First-principles data

Task: estimate the r2SCAN result for InSb-IV in Cmcm.
Answer: superconducting critical temperature T_c at μ* = 0.10 4.9 K and superconducting critical temperature T_c at μ* = 0.16 3.1 K

Q: What does r2SCAN give for Mg2Zr3Pd3 in P63/mcm?
A: The superconducting critical temperature T_c at μ* = 0.10 is 9.8 K and the superconducting critical temperature T_c at μ* = 0.16 is 6.6 K.